Computed values

When tetragonal Sc₂GaSn₃ in I4₁/amd is calculated with DFT-r2SCAN, the E_hull is 34 meV per atom, the cohesive energy per atom is 3.92 eV atom⁻¹, the DOS at EF is 0.44 per eV per atom, the unenhanced Sommerfeld coefficient γ is 6.18 mJ/(mol K²), the mass density is 6.47 g cm⁻³ and the E_form (SOC) is -0.476 eV atom⁻¹.

When rhombohedral Li₈YO₆ in R3̄ is calculated with DFT-r2SCAN, the E_hull is 85 meV per atom, the cohesive energy per atom is 4.41 eV atom⁻¹, the DOS at EF is 0.52 per eV per atom, the unenhanced Sommerfeld coefficient γ is 18.3 mJ/(mol K²) and the mass density is 2.81 g cm⁻³.

When NbVGa in Imma is calculated with DFT-r2SCAN, the E_hull is 73 meV per atom, the cohesive energy per atom is 4.95 eV atom⁻¹, the DOS at EF is 0.63 per eV per atom, the unenhanced Sommerfeld coefficient γ is 4.44 mJ/(mol K²) and the mass density is 7.72 g cm⁻³.

When La4AlSbN in Cmcm is calculated with r²SCAN+rVV10, the E_hull is 100 meV per atom, the cohesive energy per atom is 5.02 eV atom⁻¹, the DOS at EF is 0.70 per eV per atom, the unenhanced Sommerfeld coefficient γ is 11.55 mJ/(mol K²), the mass density is 5.84 g cm⁻³ and the E_form (SOC) is -0.985 eV atom⁻¹.